DFT results

Compound  Space group  Method  Remark  Result
W3ZrS4Se4  P-6m2  GFN1-xTB (tight binding)  doubtful: it relaxed to a cell whose proportions differ from the given one's by over 8%  cell volume 228.5 Å³; number of formula units Z 1; volume per atom 19.04 Å³
β-Ti3Au  -  DFT (r2SCAN)  -  cell volume (8 atoms) 131.8 Å³
nickel tin germanide (NiSnGe)  F-43m  r²SCAN+rVV10  -  cell volume 210.0 Å³; number of atoms in the cell 12; volume per atom 17.50 Å³
scandium titanium bismuth oxide (ScTi2BiO6)  R3  SevenNet-0 (machine-learned potential)  doubtful: it relaxed to a cell whose proportions differ from the given one's by over 8%  cell volume (hexagonal axes) 363.1 Å³; number of atoms in the cell 30; volume per atom 12.10 Å³